{"formula": "ordered AgIn0.5Ga0.5Te2", "sg": "I-4", "case": "In_Ga, at the allowed chemical potentials that minimize its formation energy", "xc": "r2SCAN+rVV10 with HSE06 band edges", "E_f(q = 0, EF = E_VBM) [eV]": 0.04}
{"formula": "Ni2Mo", "sg": "P6/mmm", "xc": "EAM (force field)", "bulk modulus B [GPa]": 130}